## In2SrBa2As4 (C2/m, no. 12)
GW (G₀W₀@r2SCAN) results
calculated Eg^dir: 0.93 eV
renormalisation factor Z at the valence-band maximum: 0.75
quasiparticle residue at the bottom of the conduction band: 0.77
calculated E_gap with SO coupling: 0.85 eV
calculated direct band gap with SOC: 0.92 eV